Computed values

## hafnon (HfSiO4)
r2SCAN results
conventional cell volume: 258.7 Å³
number of atoms in the cell: 24
volume per atom: 10.78 Å³

## Nb4VC5 in R-3m
PET-OMAD-S (machine-learned potential) results
conventional cell volume (hexagonal axes, Z = 3): 317.0 Å³